The (100) surface of Ba2MgF6 in I4/mmm (4.0 Å film) was studied in DFT-HSE06, where its theoretical band gap equals 8.28 eV.
Ti<sub>2</sub>NpLi<sub>3</sub>S<sub>6</sub> in P-1 was studied in DFT-HSE06, where its theoretical band gap equals 0.74 eV.
scheelite-type rubidium perrhenate (001) (9.7 Å film) was studied in DFT-HSE06, where its theoretical band gap equals 6.01 eV.
Within MS-PBEl, TaCu3 in Fm-3m is found to have a theoretical band gap of 0.00 eV.
Hf3CoGe3 in C2/m was studied in DFT-r2SCAN, where its theoretical band gap equals 0.00 eV.
zinc aluminate spinel (+0.5% uniaxial strain along [110]) was studied in LAK, where its theoretical band gap equals 4.98 eV.
Within DFT-HSE06, Cd<sub>2</sub>PbTe<sub>3</sub> in P3m1 is found to have a theoretical band gap of 1.48 eV.
Within HSE06+D3(BJ), C<sub>8</sub>H<sub>6</sub>BrN<sub>3</sub>O<sub>2</sub> in P-1 (+1.2% biaxial strain in the (001) plane) is found to have a theoretical band gap of 3.81 eV.
Within DFT-HSE06, a random alloy of Ba0.9Sr0.1MoO4 in I41/a is found to have a theoretical band gap of 5.54 eV.
Within DFT-HSE06, UAgBr<sub>6</sub> in C2 is found to have a theoretical band gap of 2.31 eV.
HfAgKS<sub>3</sub> in Cmcm was studied in DFT-r2SCAN, where its theoretical band gap equals 1.33 eV.
C10H15N3O5 in P21 was studied in DFT-HSE06, where its theoretical band gap equals 4.73 eV.